{"formula": "Si4GeC3", "sg": "P-43m", "case": "-1.6% biaxial strain in the (001) plane", "xc": "PET-MAD-S 1.6 (machine-learned potential)", "strain energy [meV per atom]": 6.957, "average in-plane stress (σ_xx + σ_yy)/2 (tensile > 0) [GPa]": -5.584}
{"formula": "Ag2Sc2S3Se", "sg": "C2", "case": "+2% biaxial strain in the (001) plane", "xc": "PBEsol", "strain energy [meV per atom]": 2.514, "average in-plane stress (σ_xx + σ_yy)/2 (tensile > 0) [GPa]": 0.851}
{"formula": "TaVGa", "sg": "Imma, orthorhombic", "case": "biaxial ε_∥ = -0.5%, (100) plane", "xc": "MACE-MPA-0 (machine-learned potential)", "strain energy [meV per atom]": 0.782, "average in-plane stress (σ_xx + σ_yy)/2 (tensile > 0) [GPa]": -1.661}
{"formula": "Ga₄B₃As₇", "sg": "R3m, rhombohedral", "case": "biaxial ε_∥ = +1%, (0001) plane", "xc": "PET-OMAD-S+D3(BJ) (machine-learned potential)", "strain energy [meV per atom]": 1.958, "average in-plane stress (σ_xx + σ_yy)/2 (tensile > 0) [GPa]": 1.709}
{"formula": "HfSn3SSe7", "sg": "P3m1", "case": "+2.4% biaxial strain in the (0001) plane, other dimensions held", "xc": "LDA", "strain energy [meV per atom]": 11.54, "average in-plane stress (σ_xx + σ_yy)/2 (tensile > 0) [GPa]": 3.206}
{"formula": "Cs₂InBiI₆", "sg": "Fm3̄m, cubic", "case": "biaxial ε_∥ = +1.5%, (111) plane", "xc": "PET-OMAD-S (machine-learned potential)", "strain energy [meV per atom]": 0.672, "average in-plane stress (σ_xx + σ_yy)/2 (tensile > 0) [GPa]": 0.190}
{"formula": "CaLaIr₄As₄", "sg": "P4/mmm, tetragonal", "case": "biaxial ε_∥ = +3%, (001) plane", "xc": "PET-MAD-S 1.6 (machine-learned potential)", "strain energy [meV per atom]": 19.89, "average in-plane stress (σ_xx + σ_yy)/2 (tensile > 0) [GPa]": 5.064}
{"formula": "MgZn₃Te₄", "sg": "P4̄3m, cubic", "case": "biaxial ε_∥ = -3%, (110) plane", "xc": "MACE-MPA-0+D3(BJ) (machine-learned potential)", "strain energy [meV per atom]": 12.76, "average in-plane stress (σ_xx + σ_yy)/2 (tensile > 0) [GPa]": -2.210}
{"formula": "ScAgHfS4", "sg": "Imma", "case": "-3% uniaxial strain along [010]", "xc": "PET-OMAD-S (machine-learned potential)", "strain energy [meV per atom]": 3.711, "stress along the uniaxial loading direction (positive for tension) [GPa]": -1.898}
{"formula": "Cs₂YbCl₄", "sg": "I4/mmm, tetragonal", "case": "biaxial ε_∥ = +0.75%, (001) plane", "xc": "r2SCAN", "strain energy [meV per atom]": 0.604, "average in-plane stress (σ_xx + σ_yy)/2 (tensile > 0) [GPa]": 0.354}
{"formula": "TeS2", "sg": "C2", "case": "+4.5% shear strain between [001] and [010]", "xc": "r²SCAN+D3(BJ)", "remark": "doubtful: it relaxed to a cell whose proportions differ from the given one's by over 8%", "strain energy [meV per atom]": 3.937, "stress in shear [GPa]": 1.026}
{"formula": "calcium tungstate (CaWO₄)", "sg": "P2/c, monoclinic", "case": "biaxial ε_∥ = -0.8%, (100) plane", "xc": "PBEsol", "strain energy [meV per atom]": 0.839, "average in-plane stress (σ_xx + σ_yy)/2 (tensile > 0) [GPa]": -1.341}
{"formula": "ScCuPb", "sg": "P6̄2m, hexagonal", "case": "biaxial ε_∥ = -0.8%, (101̄0) plane", "xc": "PET-MAD-S 1.6 (machine-learned potential)", "strain energy [meV per atom]": 1.246, "average in-plane stress (σ_xx + σ_yy)/2 (tensile > 0) [GPa]": -1.199}
{"formula": "Cd₂Hg₂SeS₂Te", "sg": "Pm, monoclinic", "case": "ε_[010] = -2%, uniaxial", "xc": "r2SCAN", "strain energy [meV per atom]": 1.597, "stress along the uniaxial loading direction (positive for tension) [GPa]": -0.848}
{"formula": "KPF6", "sg": "R-3", "case": "+3.6% shear strain between [0001] and [11-20]", "xc": "PET-OMat-S+D3(BJ) (machine-learned potential)", "strain energy [meV per atom]": 0.416, "stress in shear [GPa]": 0.292}
{"formula": "Cs2CaZn2S4", "sg": "C2/m", "case": "+2% uniaxial strain along [010], other dimensions held", "xc": "SevenNet-l3i5 (machine-learned potential)", "strain energy [meV per atom]": 1.784, "stress along the uniaxial loading direction (positive for tension) [GPa]": 1.010}
{"formula": "Ga₃AlN₄", "sg": "I4̄2m, tetragonal", "case": "-4.5% [001] uniaxial strain, lateral dimensions fixed", "xc": "PBEsol", "strain energy [meV per atom]": 19.95, "stress along the uniaxial loading direction (positive for tension) [GPa]": -12.71}
{"formula": "MgZn2O3", "sg": "P-3m1", "case": "+0.8% biaxial strain in the (0001) plane", "xc": "rigid-ion Morse (force field)", "strain energy [meV per atom]": 1.360, "average in-plane stress (σ_xx + σ_yy)/2 (tensile > 0) [GPa]": 2.922}
{"formula": "Ga₃AlP₂As₂", "sg": "Fmm2, orthorhombic", "case": "applied [010]–[001] shear of +5.4%", "xc": "r2SCAN", "strain energy [meV per atom]": 12.69, "stress in shear [GPa]": 3.496}
{"formula": "Pb4SeTe3", "sg": "P4/mmm", "case": "-1.5% biaxial strain in the (110) plane", "xc": "MACE-MPA-0 (machine-learned potential)", "strain energy [meV per atom]": 5.051, "average in-plane stress (σ_xx + σ_yy)/2 (tensile > 0) [GPa]": -1.647}
{"formula": "Cs₄ZnP₂", "sg": "R3̄m, rhombohedral", "case": "+1.6% biaxial strain parallel to (0001), zero out-of-plane strain", "xc": "r2SCAN", "strain energy [meV per atom]": 2.298, "average in-plane stress (σ_xx + σ_yy)/2 (tensile > 0) [GPa]": 0.514}
{"formula": "3R beta-CuCNS", "case": "biaxial ε_∥ = -2%, (101̄0) plane", "xc": "PET-OMat-S (machine-learned potential)", "strain energy [meV per atom]": 5.784, "average in-plane stress (σ_xx + σ_yy)/2 (tensile > 0) [GPa]": -2.678}
{"formula": "Hf₂TiSe₆", "sg": "R3̄, rhombohedral", "case": "biaxial ε_∥ = +3%, (0001) plane", "xc": "r²SCAN+D3(BJ)", "strain energy [meV per atom]": 18.86, "average in-plane stress (σ_xx + σ_yy)/2 (tensile > 0) [GPa]": 3.968}
{"formula": "BST50 (BaSrTi₂O₆)", "sg": "P4mm, tetragonal", "case": "biaxial ε_∥ = +1.6%, (001) plane", "xc": "r2SCAN", "strain energy [meV per atom]": 6.099, "average in-plane stress (σ_xx + σ_yy)/2 (tensile > 0) [GPa]": 5.090}